MoAu3 (space group Pmmn, orthorhombic)
functional: r2SCAN
density of states within about 0.2 eV of the Fermi level: 0.741 states/eV per atom
spin polarisation near the Fermi level: 40.27 %
largest spin moment on one atom: 2.292 μB

Pt2GeSi (space group Cm), on the lattice of Sn2GeSi
functional: HSE06
density of states within about 0.2 eV of the Fermi level: 0.385 states/eV per atom